First-principles data

Calculations on LaAgOSe in P4/nmm (at a temperature of 300 K) with DFT (r2SCAN) yield a κ_lat (a axis) of 2.4 W m⁻¹ K⁻¹, a b-direction phonon thermal conductivity kph of 2.4 W m⁻¹ K⁻¹ and a phonon thermal conductivity parallel to c of 0.63 W m⁻¹ K⁻¹.
With PET-OMat-S (machine-learned potential), we obtain for InGaSc₅Sb₇ in R3m (remark: without LO-TO splitting) an ω_max(Γ) of 235 cm^-1.
Calculations on VMoCr₂ in P4/mmm with DFT (r2SCAN) yield a μ_V of -1.21 μB, a μ_Mo of -0.62 μB and a μ_Cr of 1.34 μB.
Calculations on Ti₆PtSb in Pm3̄ with DFT (r2SCAN) yield a volume dependence of the magnetic moment, ∂ln m/∂ln V of 11.9 and an inverse volume compressibility of 142 GPa.
With DFT (r2SCAN), we obtain for antiperovskite MgCo₃C an absolute value of eQV_zz/h at the cobalt nucleus of 42.0 MHz, a position of the highest-frequency peak in the cobalt NQR spectrum of 8.44 MHz, an EFG Vzz (C) of -0.40 ×10²¹ V/m² and an asymmetry parameter of the electric field gradient at C of 0.00.
With r2SCAN+U and HSE06, we obtain for NiVF₆ in P1̄ a low-frequency dielectric constant of 6.4.
Calculations on a P-on-Te substitution (PTe) in HgBeTe₂ in I4̄2d with the study of a defect (r2SCAN+rVV10, against HSE06's band edges) yield a formation energy of the defect with the Fermi level at mid-gap, under growth conditions that favour it of 0.28 eV.
With DFT (r2SCAN), we obtain for Ni₈Pt₆Zn in P1̄ a DOS at EF with SOC of 0.94 per eV per atom and a cohesive energy with SOC of 4.72 eV atom⁻¹.